First-principles data

Compound, Symmetry, Method, Result
ZnPd₂Am₂, Immm, r2SCAN, "electrons per atom (filled shells, Zn 3d) 10; band centre from the Fermi level (filled shells, Zn 3d) -7.36 eV"
CuKSe, Cmcm, r2SCAN+rVV10, "electrons per atom (filled shells, K 3p) 6.0; band centre from the valence band top (filled shells, K 3p) -14.12 eV; electrons per atom (filled shells, Cu 3d) 9.7; band centre from the valence band top (filled shells, Cu 3d) -2.24 eV; electrons per atom (filled shells, Se 4p) 5.1; band centre from the valence band top (filled shells, Se 4p) -2.55 eV"
K4CuSi2O7, P-1, r2SCAN+U, "electrons per atom (filled shells, K 3p) 6.0; band centre from the valence band top (filled shells, K 3p) -12.40 eV; electrons per atom (filled shells, Cu 3d) 9.3; band centre from the valence band top (filled shells, Cu 3d) -3.62 eV; electrons per atom (filled shells, Si 3p) 0.9; band centre from the valence band top (filled shells, Si 3p) -4.17 eV"
KAuI₄O₁₂, C2, r2SCAN, "electrons per atom (filled shells, O 2p) 4.9; band centre from the valence band top (filled shells, O 2p) -2.22 eV"
NiZrSiP, P4/nmm, r2SCAN, "electrons per atom (filled shells, P 3p) 3.8; band centre from the Fermi level (filled shells, P 3p) -4.65 eV"
InNaRbF₅, C2/c, r2SCAN, "electrons per atom (filled shells, F 2p) 5.7; band centre from the valence band top (filled shells, F 2p) -0.84 eV"
NbZrGeC, P3̄m1, r2SCAN, "electrons per atom (filled shells, Zr 4d) 3.0; band centre from the Fermi level (filled shells, Zr 4d) -2.87 eV; electrons per atom (filled shells, Nb 4d) 4.1; band centre from the Fermi level (filled shells, Nb 4d) -3.18 eV; electrons per atom (filled shells, Ge 4s) 1.4; band centre from the Fermi level (filled shells, Ge 4s) -8.72 eV"
CrMn₃Se₆, R3, r2SCAN, "electrons per atom (filled shells, Mn 3d) 5.3; band centre from the Fermi level (filled shells, Mn 3d) -3.65 eV; electrons per atom (filled shells, Cr 3d) 4.7; band centre from the Fermi level (filled shells, Cr 3d) -2.46 eV; electrons per atom (filled shells, Se 4p) 4.7; band centre from the Fermi level (filled shells, Se 4p) -3.21 eV"
wurtzite-derived Mg₂SbN₃, -, r2SCAN, "electrons per atom (filled shells, Sb 5s) 1.1; band centre from the valence band top (filled shells, Sb 5s) -10.67 eV; electrons per atom (filled shells, Sb 5p) 1.4; band centre from the valence band top (filled shells, Sb 5p) -3.74 eV; electrons per atom (filled shells, N 2p) 4.7; band centre from the valence band top (filled shells, N 2p) -1.94 eV"
InCoNaF₆, P3̄1c, r2SCAN+U, "electrons per atom (filled shells, Co 3d) 7.1; band centre from the valence band top (filled shells, Co 3d) -2.02 eV; electrons per atom (filled shells, In 5s) 0.4; band centre from the valence band top (filled shells, In 5s) -6.10 eV; electrons per atom (filled shells, In 5p) 0.5; band centre from the valence band top (filled shells, In 5p) -4.60 eV"
Ga₂CoSc, Cmcm, r2SCAN, "electrons per atom (filled shells, Ga 4p) 2.4; band centre from the Fermi level (filled shells, Ga 4p) -3.20 eV"
Rb₅SiAs₃, Pnma, r2SCAN+rVV10, "electrons per atom (filled shells, Rb 4p) 6.0; band centre from the valence band top (filled shells, Rb 4p) -12.30 eV; electrons per atom (filled shells, Si 3p) 2.6; electrons per atom (filled shells, As 4s) 1.7; band centre from the valence band top (filled shells, As 4s) -9.61 eV; electrons per atom (filled shells, As 4p) 4.4"
Mo₁₁Nb₄B₂₀, Immm, r2SCAN, "electrons per atom (filled shells, Nb 4d) 4.1; band centre from the Fermi level (filled shells, Nb 4d) -4.55 eV; electrons per atom (filled shells, Mo 4d) 5.1; band centre from the Fermi level (filled shells, Mo 4d) -3.83 eV; electrons per atom (filled shells, B 2p) 2.4; band centre from the Fermi level (filled shells, B 2p) -5.80 eV"
TlPtF6, R-3, r2SCAN, "electrons per atom (filled shells, Tl 6s) 1.3; band centre from the valence band top (filled shells, Tl 6s) -2.68 eV; electrons per atom (filled shells, Tl 6p) 0.4; band centre from the valence band top (filled shells, Tl 6p) -4.65 eV; electrons per atom (filled shells, Pt 5d) 7.4; band centre from the valence band top (filled shells, Pt 5d) -3.51 eV"
W₂YSi₂C, P4/mmm, r2SCAN, "electrons per atom (filled shells, Y 4d) 2.1; band centre from the Fermi level (filled shells, Y 4d) -3.41 eV; electrons per atom (filled shells, W 5d) 5.0; band centre from the Fermi level (filled shells, W 5d) -3.53 eV; electrons per atom (filled shells, Si 3p) 2.9; band centre from the Fermi level (filled shells, Si 3p) -4.12 eV"
Pa₂CeRb₃Te₆, C2/m, r2SCAN+rVV10, "electrons per atom (filled shells, Pa 5f) 1.9; band centre from the Fermi level (filled shells, Pa 5f) -0.68 eV; electrons per atom (filled shells, Te 5s) 1.7; band centre from the Fermi level (filled shells, Te 5s) -11.53 eV; electrons per atom (filled shells, Te 5p) 4.6; band centre from the Fermi level (filled shells, Te 5p) -3.20 eV"